First-principles data

[r2SCAN+rVV10] SrPbCl2I2 in P-1: hole conductivity effective mass (directional harmonic mean) = 1.940 mₑ, Hill-averaged shear modulus GH = 8.14 GPa, Hill Young's modulus EH = 21.80 GPa, Poisson's ratio (Hill) = 0.338, longitudinal wave velocity of the polycrystalline aggregate = 2.629 km s⁻¹
[DFT-r2SCAN] InGe3O6H3 in R3m, No. 160 (remark: doubtful): hole conductivity effective mass (directional harmonic mean) = 1.901 mₑ